Calculated properties

* LuTa7O19 [P-6c2]: HSE06 hybrid DFT cell volume (54 atoms) 659.9 Å³, volume per atom 12.22 Å³
* LuIrFeB₂ (lutetium iridium iron boride) [I4̄m2]: DFT-LDA volume of the unit cell 115.4 Å³, number of formula units Z 2
* SnTiGe₂Te₂ [P4mm]: HSE06 hybrid DFT volume of the conventional unit cell 133.4 Å³, number of atoms in the cell 6
* Ti₄CdC₂P [P6̄m2]: r2SCAN+SOC cell volume V 110.4 Å³, number of atoms in the cell 8
* Co₃Ga₂Ge₂ (cobalt gallium germanide) [Immm]: r2SCAN meta-GGA volume of the conventional unit cell (Z = 2) 181.9 Å³
* SmNdMn₄Ge₄ (samarium neodymium manganese germanide) [P4/mmm]: DFT (PBE) unit cell volume (Z = 1) 175.0 Å³, volume per atom 17.50 Å³
* Ir₂SnB₂ (iridium tin boride) [I4/mmm]: r2SCAN meta-GGA cell volume V 129.7 Å³, number of formula units Z 2, volume per atom 12.97 Å³
* CrB-type LaGa [Cmcm]: HSE06 hybrid DFT unit cell volume 227.3 Å³, number of atoms in the cell 8
* Pt₂AuSn intermetallic [Fm3̄m]: SevenNet-l3i5 (machine-learned potential) unit-cell volume (Z = 4) 283.8 Å³
* Lu₃TaO₇ (lutetium tantalum oxide) [P1]: r2SCAN meta-GGA conventional cell volume (Z = 2) 274.1 Å³
* Au₅Zn intermetallic [C2/m]: r2SCAN meta-GGA unit cell volume 813.6 Å³, number of atoms in the cell 48
* YTaGa intermetallic [P4/nmm]: r2SCAN meta-GGA cell volume V 130.6 Å³, number of atoms in the cell 6
* Li5NbO5 [C2/c]: r2SCAN meta-GGA cell volume V 452.8 Å³, number of formula units Z 4
* ordered Si₀.₅Ge₀.₅S₂ [I4₁/a]: DFT-LDA unit cell volume 489.6 Å³, number of atoms in the cell 24, volume per atom 20.40 Å³
* TaNiCu4 [F-43m]: r2SCAN+rVV10 unit cell volume 291.6 Å³, number of formula units Z 4
* TiCoCuSi (titanium cobalt copper silicide) [F4̄3m]: r2SCAN+rVV10 unit-cell volume 190.4 Å³, number of formula units Z 4